Compound	Symmetry	Theory	Result
ordered Cd0.25Mg0.625Zn0.125Te	Amm2	HSE06	conventional cell volume (32 atoms) 1070 Å³
Ag12InSn2	I4/m	PBEsol	conventional cell volume 531.2 Å³; number of atoms in the cell 30
Pd8Tl	I4/mmm	PBEsol	conventional cell volume (18 atoms) 273.5 Å³
Tl2TeI6	P21/c	r2SCAN+rVV10	conventional cell volume 721.3 Å³; number of formula units Z 2; volume per atom 40.07 Å³
FeGa	R-3m	r²SCAN	conventional cell volume (hexagonal axes, Z = 39) 1036 Å³; volume per atom 13.28 Å³
ZnLi7	Fm-3m	AM05	conventional cell volume (Z = 4) 550.4 Å³; volume per atom 17.20 Å³
RhCu3Al4	P4/mmm	PBEsol	conventional cell volume (8 atoms) 103.8 Å³
BaWC2	P1	r2SCAN+rVV10	conventional cell volume (32 atoms) 612.8 Å³; volume per atom 19.15 Å³
MgSr2Zn	Fm-3m	HSE06	conventional cell volume (16 atoms) 544.8 Å³
TiCF7	P1	r2SCAN+U+rVV10	conventional cell volume 921.6 Å³; number of atoms in the cell 72
rock salt CaSe	-	PBEsol	conventional cell volume 202.0 Å³; number of atoms in the cell 8; volume per atom 25.25 Å³
Hf2Zr2CN3	R-3m	r²SCAN	conventional cell volume (hexagonal axes, 24 atoms) 290.4 Å³
HgZnSSe	Pm	HSE06	conventional cell volume 195.3 Å³; number of formula units Z 2
Li2PdP2O7	Imma	r²SCAN	conventional cell volume (48 atoms) 597.6 Å³
B2 PdAl	-	r2SCAN0	conventional cell volume 27.98 Å³; number of formula units Z 1
hexagonal La2O3	P-3m1	LDA	conventional cell volume (Z = 1) 77.72 Å³; volume per atom 15.54 Å³
Rh2Al3	I4/mmm	mBEEF	conventional cell volume (10 atoms) 135.4 Å³
CeNi4B	P6/mmm	r²SCAN	conventional cell volume (Z = 2) 148.2 Å³
Sr4V4O11	Pm	r2SCAN+U	conventional cell volume (19 atoms) 236.4 Å³
YZrN2	P4/mmm	r²SCAN	conventional cell volume 52.76 Å³; number of atoms in the cell 4
MnZn3	P63/mmc	PET-OMat-S (machine-learned potential)	conventional cell volume 112.2 Å³; number of atoms in the cell 8
SnGe4Si	P3m1	MACE-MPA-0 (machine-learned potential)	conventional cell volume 147.9 Å³; number of atoms in the cell 6
CuAgSiSSe2	P21	HSE06	conventional cell volume (Z = 2) 259.8 Å³
K5LiSbAs	R3m	PBEsol	conventional cell volume (hexagonal axes) 823.0 Å³; number of formula units Z 3; volume per atom 34.29 Å³
GeSi2C3	P3m1	r2SCAN+rVV10	conventional cell volume 69.74 Å³; number of formula units Z 1; volume per atom 11.62 Å³
Co11Ga	P4/mmm	r²SCAN	conventional cell volume (Z = 1) 133.0 Å³
Ta2W9Mo	P-3m1	EAM (force field)	conventional cell volume 193.8 Å³; number of formula units Z 1
TiSn3O8	Immm	r²SCAN	conventional cell volume 280.3 Å³; number of atoms in the cell 24
C15 CaAl2	-	revTPSS	conventional cell volume 504.6 Å³; number of atoms in the cell 24
MgAgScTe3	Cm	PBEsol	conventional cell volume 395.8 Å³; number of atoms in the cell 12; volume per atom 32.98 Å³
TeI	Aea2	rev-vdW-DF2	conventional cell volume (Z = 8) 597.8 Å³; volume per atom 37.36 Å³
MoPtTe4	P-3m1	LDA	conventional cell volume 143.4 Å³; number of atoms in the cell 6